{"compound": "triclinic NiO5Sb2Zn", "space_group": "P-1", "method": "r2SCAN+U+rVV10", "unit cell volume (Z = 8) [Å³]": 1066}
{"compound": "trigonal Nb3P4Ta", "space_group": "P3m1", "method": "PBEsol", "volume of the conventional unit cell [Å³]": 150.2, "number of atoms in the cell": 8}
{"compound": "triclinic ZnBeC8O8N12H20Cl4", "space_group": "P-1", "method": "HSE06+D3", "cell volume V [Å³]": 541.1, "number of formula units Z": 1, "volume per atom [Å³]": 10.02}
{"compound": "hexagonal Ag6InSb", "space_group": "P-6m2", "method": "PET-OMat-S (machine-learned potential)", "unit cell volume (Z = 1) [Å³]": 156.0, "volume per atom [Å³]": 19.50}